triclinic Li6CuB4O10 [P-1], temp. 600 K | DFT-r2SCAN | cutoff frequency for 50% of the phonon heat transport in 100 nm grains: 82 cm-1 | cutoff frequency for 90% of the phonon heat transport in 100 nm grains: 375 cm-1
FeNbTe2 [Pmna] | r2SCAN with spin–orbit coupling | magnetocrystalline anisotropy (MCA): 0.14 meV per magnetic atom | hardness parameter κ: 2.14 | theoretical (BH)_max: 13 kJ/m³ | spin part of the magnetisation: 0.26 T